Simulation summary

compound; symmetry; case; functional; work function φ [eV]
spinel LiTi2O4 (310); Fd-3m, cubic; -; DFT (r2SCAN); 3.34
C15 CaNi2 (110); -; CaNi-terminated, with Ni beneath; DFT (r2SCAN); 2.98
Pt5InSi (112); P4/mmm, tetragonal; -; DFT (PBEsol); 5.21
ZrOsSi (100); Pnma, orthorhombic; -; DFT (r2SCAN); 3.06